First-principles data

Task: estimate the PBEsol+DMFT result for Ta4Nb3 (R-3m, rhombohedral).
Answer: electronic heat capacity coefficient γ 24.759 mJ/(mol K²)

Q: What does r2SCAN meta-GGA give for Sr4GaAl3 (Pmm2, orthorhombic)?
A: The energy above hull is 40 meV/atom, the cohesive energy is 2.88 eV/atom, the states at Fermi level is 0.78 per eV per atom, the unenhanced Sommerfeld coefficient is 14.72 mJ/(mol K²) and the density is 3.14 g/cm³.

Task: estimate the r2SCAN meta-GGA result for Nb2Ru5SnB2 (P4/mbm, tetragonal).
Answer: energy above hull 0.0 meV/atom, cohesive energy 6.47 eV/atom, states at Fermi level 0.32 per eV per atom, unenhanced Sommerfeld coefficient 7.5 mJ/(mol K²), density 10.32 g/cm³ and formation energy with spin-orbit coupling -0.467 eV/atom

Q: What does a learned potential, harmonic, on a structure that the potential relaxed and DFT didn't give for Sc2C (R-3m)?
A: The ratio of the lowest phonon gap's upper edge to its lower (1 if there is no gap) by a learned potential is 1.09, the zero-point energy by a learned potential is 58.2 meV per atom and the vibrational entropy at 298 K by a learned potential is 59.4 J/(mol K).

Q: What does r2SCAN meta-GGA give for Ti4C3As (P6_3/mmc, hexagonal)?
A: The energy above hull is 2 meV/atom, the cohesive energy is 6.56 eV/atom, the states at Fermi level is 0.46 per eV per atom, the unenhanced Sommerfeld coefficient is 8.72 mJ/(mol K²) and the density is 5.38 g/cm³.

Task: estimate the DFT (PBEsol) result for half-Heusler LiInGe.
Answer: lowest optical phonon at the zone centre (negative if imaginary) 183.0 cm⁻¹, mean linear thermal expansion coefficient at 300 K 16.93 10⁻⁶/K, mean Grüneisen parameter at 300 K 1.318, heat capacity at constant pressure at 300 K 71.40 J/(mol K) and entropy at 298.15 K 100.50 J/(mol K)

Q: What does r2SCAN meta-GGA give for melt-quenched amorphous CoZrBP (atomic ratio Co:Zr:B:P = 56:12:11:21) (remark: a learned potential made the glass)?
A: The vibrational entropy at 300 K is 3.09 k_B per atom and the zero-point energy is 48.0 meV/atom.

Q: What does r2SCAN meta-GGA give for Zr3ZnC (Cmmm, orthorhombic)?
A: The energy above hull is 82 meV/atom, the cohesive energy is 5.74 eV/atom, the states at Fermi level is 0.54 per eV per atom, the unenhanced Sommerfeld coefficient is 6.30 mJ/(mol K²) and the density is 6.40 g/cm³.

Q: What does PBEsol+DMFT give for TiF (titanium monofluoride) (R-3m, rhombohedral)?
A: The electronic heat capacity coefficient γ is 1.626 mJ/(mol K²).

Task: estimate the PBEsol+DMFT result for a thin film exposing the (100) face of LaPdGaAl2 (t_film ≈ 9 Å, surface ∥ parent {100}_tet, Tl replacing the outermost Al).
Answer: electronic heat capacity coefficient γ 8.265 mJ/(mol K²)

Task: estimate the PBEsol+DMFT result for VMn2As (Fm-3m, cubic).
Answer: electronic heat capacity coefficient γ 3.104 mJ/(mol K²)

Q: What does r2SCAN+rVV10 give for Y8PtGe3Te4 (R-3m, rhombohedral)?
A: The energy above hull is 53 meV/atom, the cohesive energy is 5.34 eV/atom, the states at Fermi level is 0.37 per eV per atom, the unenhanced Sommerfeld coefficient is 13.9 mJ/(mol K²), the density is 6.24 g/cm³ and the formation energy with spin-orbit coupling is -1.396 eV/atom.

Q: What does r2SCAN meta-GGA give for KIrO3 (Pn-3, cubic)?
A: The energy above hull is 0.0 meV/atom, the cohesive energy is 4.53 eV/atom, the states at Fermi level is 0.29 per eV per atom, the unenhanced Sommerfeld coefficient is 3.45 mJ/(mol K²), the density is 6.58 g/cm³ and the formation energy with spin-orbit coupling is -1.250 eV/atom.
Experiment gives it a density of 6.5 g/cm³ (KSbO3 type).

Task: estimate the r2SCAN meta-GGA result for CrFeCo14 (P4/mmm, tetragonal).
Answer: energy above hull 84 meV/atom, cohesive energy 4.59 eV/atom, states at Fermi level 0.65 per eV per atom, unenhanced Sommerfeld coefficient 24.5 mJ/(mol K²) and density 8.78 g/cm³

Task: estimate the r2SCAN+rVV10 result for glassy GeAsSe (atomic ratio Ge:As:Se = 28:41:31) (remark: a learned potential made the glass).
Answer: vibrational entropy at 300 K 4.58 k_B per atom and zero-point energy 28.7 meV/atom

Q: What does PBEsol+DMFT give for the (10-10) surface of Mo2CrRuN4 (P-3m1, trigonal) (9.7 Å slab)?
A: The electronic heat capacity coefficient γ is 18.160 mJ/(mol K²).